Crystal, Method, Result
Sb₂Te(0001) deposited on ferroelectric orthorhombic ZrO₂(100), r2SCAN+rVV10, shortest nearest-neighbour distance across the interface 3.05 Å; interface dipole Δ -0.52 eV
In(110) deposited on rhombohedral Al₂O₃(0001), r2SCAN+rVV10, shortest nearest-neighbour distance across the interface 2.44 Å; interface dipole Δ -0.147 eV
PtSb(101̄0) deposited on PdS₂(001), r2SCAN+rVV10, shortest nearest-neighbour distance across the interface 3.14 Å; interface dipole Δ -0.16 eV
WP₂(010) deposited on GdVO₄(110), r2SCAN+rVV10, shortest nearest-neighbour distance across the interface 1.65 Å; interface dipole Δ 0.28 eV
Ca(111) deposited on NbP(001), r2SCAN+rVV10, shortest nearest-neighbour distance across the interface 3.10 Å